* Mo0.75W0.25Te2 on MgAl2Se4: HSE06 with r2SCAN's spin-orbit shift calculated lower sheet's gap 2.101 eV, calculated upper sheet's gap 1.328 eV
* Rb₃K₂AuP₂ (R-3m, rhombohedral): r2SCAN+rVV10 energy above hull 0.0 meV/atom, cohesive energy 2.38 eV/atom, density 3.95 g/cm³, formation energy with spin-orbit coupling -0.477 eV/atom
* HgSiF₆ (R-3, rhombohedral): r²SCAN field gradient's asymmetry (Si) 0.00, field gradient Vzz (F) 13.4 ×10²¹ V/m², field gradient's asymmetry (F) 0.32
* ScTaN2O (Ima2): GGA-PBEsol lowest optical phonon at the zone centre (negative if imaginary) 35.11 cm⁻¹
* Au₂In₃(01-13) surface (P-3m1, trigonal): r²SCAN surface energy 0.49 J/m²
* LiMnPO4 (Pnma): HSEsol calculated band gap 5.21 eV
* La₃BC₃ (Cmcm, orthorhombic): r²SCAN sunlight absorbed by an opaque piece 63 %, daylight through a 10 nm film 37 %, width of hyperbolic range 0.00 eV, mean interband ε2 from 800 to 2500 nm 7.1
* K₂CuVS₄ (Fddd, orthorhombic), hole carriers: HSE06+SOC Seebeck coefficient at 300 K (doping 1e+18 per cm³) 662 μV/K, Seebeck coefficient at 300 K (doping 1e+19 per cm³) 464 μV/K, Seebeck coefficient at 300 K (doping 1e+20 per cm³) 269 μV/K, Seebeck coefficient at 300 K (doping 1e+21 per cm³) 100 μV/K
* Cs3Ag2ScCl8 (P-3m1): r2SCAN+rVV10 electron density of states mass 24 m_e, effective density of conduction states at 300 K 3e+21 per cm³, distance to the next conduction band 0.00 eV, hole mass 9.6 m_e, hole density of states mass 16 m_e, effective density of valence states at 300 K 1.5e+21 per cm³
* HfTaSe₄ (C2/m, monoclinic): r2SCAN+rVV10 bulk modulus 40 GPa
* Cu₇V₆O₁₉ (P-1, triclinic): r2SCAN+U+rVV10 shear modulus 33 GPa, Young's modulus 91 GPa
* NaAgZrSe₃ (P2₁/m, monoclinic): r²SCAN electrons per atom (filled shells, Ag 4d) 9.8, band centre from the valence band top (filled shells, Ag 4d) -4.42 eV, electrons per atom (filled shells, Zr 4d) 2.7, electrons per atom (filled shells, Se 4p) 4.7, band centre from the valence band top (filled shells, Se 4p) -2.65 eV
* Hf₂TiSi₂ (P4/mbm, tetragonal): r²SCAN calculated band gap 0.00 eV
* Ir4PtAl5 (P4/mmm): r²SCAN nearest neighbours (Ir–Al) 2.58 Å, nearest neighbours (Pt–Al) 2.69 Å
* NaFeClBr3 (P1), on the lattice of AgFeClBr3: GGA-PBEsol (remark: doubtful) electron effective mass 8.67 electron masses
* Hf₂NbBi (P4/mmm, tetragonal): r²SCAN formation energy -0.16 eV per atom